rock-salt SrSe (Fm-3m) was studied in revTPSS, where its unit cell volume equals 246.6 Å³ and its number of atoms in the cell equals 8.
Within MACE-MPA-0 (machine-learned potential), CsRbNa2S2 (P4mm) is found to have a volume of the unit cell of 180.4 Å³ and a number of formula units Z of 1.
Within PBE, TiPdSi2 (P21/m) is found to have a cell volume of 121.3 Å³ and a number of formula units Z of 2.
Cu6Mn9O20 (P-1) was studied in r2SCAN+U, where its unit cell volume (70 atoms) equals 728.7 Å³ and its volume per atom equals 10.41 Å³.
Within r2SCAN, HfNbInC (P-6m2) is found to have a conventional cell volume of 132.4 Å³ and a number of atoms in the cell of 8.
Within r2SCAN, LuMo2SiC (Cmcm) is found to have a unit cell volume of 311.6 Å³ and a number of formula units Z of 4.
Within r2SCAN, CsRbNaIrCl6 (F-43m) is found to have a unit cell volume of 1071 Å³ and a number of atoms in the cell of 40.
NaBiO2 (C2/c) was studied in PBE, where its conventional cell volume (16 atoms) equals 258.2 Å³.
SnCSi6 (R3m) was studied in PBE, where its cell volume (hexagonal axes, Z = 3) equals 457.6 Å³.
Within r2SCAN, K3NpO4 (P2/c) is found to have a conventional cell volume of 285.3 Å³ and a number of formula units Z of 2.
FeIrSi2 (P4/mmm) was studied in r2SCAN, where its unit cell volume (4 atoms) equals 47.33 Å³.
Within r2SCAN, Sr2Rh3Sb4 (Fmmm) is found to have a conventional cell volume (36 atoms) of 862.6 Å³.
CuAu-ordered Ga2PAs was studied in r2SCAN, where its cell volume V equals 85.91 Å³ and its number of atoms in the cell equals 4.
In3PAs2 (P3m1) was studied in PBEsol, where its cell volume equals 162.7 Å³ and its number of formula units Z equals 1.
Within MEAM (force field), Pt4Cu (R-3m) is found to have a conventional cell volume (hexagonal axes) of 218.4 Å³, a number of atoms in the cell of 15 and a volume per atom of 14.56 Å³.
Within PBE, K4ZnSbAs (R3m) is found to have a unit cell volume (hexagonal axes, Z = 3) of 854.3 Å³.